- Ba2IrGa7 [P-4m2], 193Ir Mössbauer spectroscopy: r²SCAN Ir IS vs. Ir metal 0.06 mm/s
- EuIrGa2 [Cmcm], 193Ir Mössbauer spectroscopy: r²SCAN Ir IS vs. Ir metal 0.88 mm/s
- WIr2Zn2 [Cmmm], 193Ir Mössbauer spectroscopy: r²SCAN Ir IS vs. Ir metal 0.34 mm/s
- Ho3Ir [Pnma], 193Ir Mössbauer spectroscopy: r²SCAN Ir IS vs. Ir metal 2.75 mm/s
- BaIrSb2 [R-3m], 193Ir Mössbauer spectrum: r²SCAN+rVV10 Ir IS vs. Ir metal -0.80 mm/s
- ZrTi2NiIr2Al3 [Amm2], 193Ir Mössbauer spectroscopy: r²SCAN Ir IS vs. Ir metal 1.50 mm/s
- La2Rh3IrGe4 [P-4m2], 193Ir Mössbauer spectrum: r²SCAN Ir IS vs. Ir metal -0.28 mm/s
- Ba3YIrO6 [R-3c], 193Ir Mössbauer spectroscopy: r²SCAN Ir IS vs. Ir metal -1.81 mm/s
- SrIrF6·2H2O [P21/c], 193Ir Mössbauer spectroscopy: r²SCAN Ir IS vs. Ir metal -1.70 mm/s
- La3IrBiO [P21/m], 193Ir Mössbauer spectroscopy: r²SCAN+rVV10 Ir IS vs. Ir metal 3.63 mm/s
- SrPuIrO6 [P-31c], 193Ir Mössbauer spectroscopy: r²SCAN Ir IS vs. Ir metal -0.09 mm/s
- LaMg8Ir4 [I4/mmm], 193Ir Mössbauer spectroscopy: r²SCAN Ir IS vs. Ir metal 0.39 mm/s